DFT results

Compound & Space group & Case & Theory & Remark & Result & experiment \\
\hline
Cd2SeTe(110)–Er interface & - & - & r2SCAN & - & interface energy E_int -2.83 J/m² & - \\
HfS3(001) covered by PbF2(111), coincidence cell 2 & - & - & r²SCAN+rVV10 & - & work per unit area to separate the interface into two free surfaces 0.327 J/m²; shortest film–substrate distance 3.20 Å; interface dipole 0.379 eV & - \\
Na3CeV2Se6 (sodium cerium vanadium selenide) & C2/m & - & r2SCAN & - & average Bader charge of Na 0.85 e; average Bader charge of Ce 1.82 e; average Bader charge of V 1.38 e; average Bader charge of Se -1.19 e & - \\
Hf3CBi2 & Immm & - & r²SCAN+rVV10 & - & average Bader charge of Hf 1.30 e; average Bader charge of C -2.28 e; average Bader charge of Bi -0.81 e & - \\
CuCd4O5 (copper cadmium oxide) & I4/m & - & r²SCANh & - & calculated minimum direct band gap 1.71 eV; density ρ 8.05 g/cc; energy relative to competing phases 75 meV/atom & - \\
ZrPdAuAl & Imm2 & - & r²SCAN+SOC & doubtful: it includes the strain energy of another functional's geometry & enthalpy of mixing ΔH_mix from the Fm-3m end members ZrAu2Al and ZrPd2Al -9.074 meV/atom & - \\
Li2TlMnBr6 (lithium thallium manganese bromide) & P-1 & - & HSEsol & - & max. atomic spin moment m_s 4.062 Bohr magnetons & - \\
Co2PaUO8 & I-4m2 & - & r²SCAN+U shifted to the HSE06 gap & - & calculated onset energy in excess of the band gap E_g 0.42 eV; E_onset (direct absorption, α = 10/μm) 3.16 eV; direct-transition absorption coefficient α(589 nm) 0.00 per μm; ideal solar cell efficiency for a 0.5 μm thick absorber with direct absorption only 9.4 % & - \\
intermetallic LaGa2Al2 & I4/mmm & - & r2SCAN & - & wavelength of the dip in R(λ) 470 nm; dip reflectance 56 % & - \\
C8H20Cl4N2Pb & P21/c & - & r²SCAN+rVV10 & - & average Bader charge of N -1.15 e; average Bader charge of H 0.17 e; average Bader charge of Pb 1.32 e; average Bader charge of C 0.07 e; average Bader charge of Cl -0.73 e & - \\
I-42d CuPN2(101) on F-43m SiC(110) & - & - & r²SCAN+rVV10 with HSE06 band edges & - & valence band offset (CuPN2 relative to SiC) -0.0389 eV; conduction band offset (CuPN2 relative to SiC) 1.03 eV & - \\
C2HgN2S2 & C2/m & P = 2 GPa & HSE06+D3 & - & calculated E_g (direct) 3.504 eV & - \\
intermetallic Ba5PtAg & P21/m & - & r2SCAN & - & product of resistivity and electron mean free path along the least favourable axis 67.0 ×10⁻¹⁶ Ω m²; degree of transport spin polarisation -7 % & - \\
Ta2NbCN2 & Pm & - & PBEsol & - & lowest optical phonon frequency at Γ (imaginary shown as negative) 131.7 cm⁻¹; λ_ep 0.322; electronic MFP λ_e (T = 300 K) 9.088 nm & - \\
ZrPd4Sn & Cmmm & - & r2SCAN & - & principal EFG component V_zz at the Zr site 1.05 ×10²¹ V/m²; Zr-site field-gradient asymmetry parameter 0.01; magnitude of the Zr quadrupole coupling constant 4.49 MHz; highest pure quadrupole resonance frequency of zirconium 1.35 MHz; principal EFG component V_zz at the Sn site 4.00 ×10²¹ V/m²; Sn-site field-gradient asymmetry parameter 0.35 & - \\
PbGeTe2 & Fd-3m & - & HSE06 & - & calculated band-gap energy 0.85 eV & - \\
YF3 (yttrium fluoride) & P63/m & spin-unpolarized & r²SCAN+rVV10 & - & density ρ 4.61 g/cc; cohesive energy of the solid 6.26 eV/atom & YF3 (Pnma): cohesive energy = 6.14 eV per atom (heats of formation); YF3 (orthorhombic YF3 type, Pnma): density = 5.069 g/cm³ (X-ray density, X-ray diffraction) \\
intermetallic Y2RuZn & P4/mmm & - & r2SCAN & - & volume-normalized absorption cross section of a small nanosphere in water (400–700 nm) 17 μm²/μm³; volume-normalized absorption cross section of a small nanosphere in water (700–1350 nm) 7.3 μm²/μm³ & - \\
LaMnO3 (lanthanum manganese oxide) & C2/c & - & r²SCAN+U & - & average Bader volume per La atom 17.6 Å³; average Bader volume per Mn atom 7.4 Å³; average Bader volume per O atom 11.8 Å³ & - \\
RbCuH2 (rubidium copper hydride) & Fd-3m & - & r2SCAN & - & formation energy from the elements -0.14 eV/atom & - \\
double perovskite Sr2GdRuO6 & - & calculated at 600 K & r2SCAN & - & lattice thermal conductivity κ_L 1.7 W/(m·K); lattice thermal conductivity κ_l in the absence of isotopic disorder 1.7 W/(m·K); lattice thermal conductivity of a polycrystal with 100 nm grains 1.5 W/(m·K); thermal diffusivity of the lattice 0.61 mm²/s; heat capacity at constant volume (C_v) 2.81 MJ/(m³ K); heat-capacity-weighted anharmonic linewidth (% of frequency) 6.7 & - \\
Pd9AuSb2 & P4/mmm & - & r2SCAN & - & formation energy from the elements -0.30 eV/atom & - \\
CsAg2I2Br & P21/m & - & r²SCAN+rVV10 & - & average Bader charge of Cs 0.84 e; average Bader charge of Ag 0.33 e; average Bader charge of I -0.43 e; average Bader charge of Br -0.65 e & - \\
Li3Cr2(PO4)2F2 & P-1 & - & r²SCAN+U & - & N_v at 300 K 4.8e+20 per cm³; E(VB) − E(VB−1) in the spin channel of the valence-band maximum 0.87 eV & - \\